Calculated properties

## CaMg10Ag2 in Fmmm
r²SCAN results
bulk modulus: 43 GPa

## Cs3Ce2AcSe6 in C2/m
r2SCAN+rVV10 results
sizes of spin moments (with spin-orbit coupling, Ce): 1.01 μB

## Ta4AuAlC2 in P-6m2
r²SCAN results
electrons per atom (filled shells, C 2p): 3.3
band centre from the Fermi level (filled shells, C 2p): -5.38 eV

## Zr2TiRh5 in Pbam
r²SCAN results
quadrupole coupling size (Ti): 16.0 MHz
highest NQR line (Ti): 3.31 MHz

## Ba2Zn4Ga in P21/m
r²SCAN results
elastic constant (C46): -7.4 GPa

## silica in P2_1/c, -2.4% biaxial strain in the (001) plane
r2SCAN+D3(BJ)-ATM results
lowest optical phonon at the zone centre (negative if imaginary): 48.33 cm⁻¹
mean electronic relative permittivity: 2.304
long-wavelength refractive index (mean over directions): 1.518
measured: unstrained SiO2 (quartz, P3121): refractive index = 1.543 (single crystal, at 755 nm); unstrained SiO2 (α-quartz, P3121): electronic permittivity = 2.4

## BaCeAuSe2S in Cmcm
r2SCAN+rVV10 results
electron mass (along a): 0.80 m_e
electron mass (along c): 1.3 m_e
electron mass (along b): 1.5 m_e

## Rb2CeCuF8 in P-1
r2SCAN+U results
energy above hull: 53 meV/atom
density: 4.44 g/cm³

## Ba2Ag2SbP in P-6m2, at 600 K
r2SCAN+rVV10 results
remark: These force constants put the top of the spectrum at 240 cm⁻¹, where frozen waves give 228, so the fit is doubtful
frequency below which heat is carried (50%): 44 cm-1
frequency below which heat is carried (90%): 95 cm-1

## DySb in Pm-3m
r2SCAN+rVV10 results
states at the Fermi level per eV per atom of its element (Dy 5d): 0.57
states at the Fermi level per eV per atom of its element (Sb 5s): 0.011
states at the Fermi level per eV per atom of its element (Sb 5p): 0.31

## rock-salt InSe in Fm-3m, Nb substituting for In, 1 in 16
r2SCAN+SOC results
density of states within about 0.4 eV of the Fermi level: 0.404 states/eV per atom

## cubic Cu3Au(111)/cubic ScRh3(111)
r2SCAN+rVV10 results
work of separation: 3.66 J/m²
shortest distance across: 2.58 Å
contact potential: 0.46 eV

## CaTi4O9 in P4/n, holes in the valence band
r2SCAN with spin–orbit coupling results
Seebeck coefficient at 900 K (doping 1e+18 per cm³): 841 μV/K
Seebeck coefficient at 900 K (doping 1e+19 per cm³): 643 μV/K
Seebeck coefficient at 900 K (doping 1e+20 per cm³): 444 μV/K
Seebeck coefficient at 900 K (doping 1e+21 per cm³): 244 μV/K

## CsAuPuTe3 in P2_1/m
r2SCAN+rVV10 results
electrons per atom (filled shells, Cs 5p): 6.0
band centre from the valence band top (filled shells, Cs 5p): -8.50 eV
electrons per atom (filled shells, Au 5d): 9.7
band centre from the valence band top (filled shells, Au 5d): -3.90 eV
electrons per atom (filled shells, Pu 6d): 2.5
electrons per atom (filled shells, Pu 5f): 5.2

## Ag3Sc3TiS8 in R-3m
HSE06 results
computed least direct gap: 1.67 eV
computed band gap with spin-orbit coupling: 1.62 eV

## Mn2V3O8 in C2/m
HSE06 results
sizes of the largest moments within atomic spheres (Mn): 4.17 μB
sizes of the largest moments within atomic spheres (V): 0.81 μB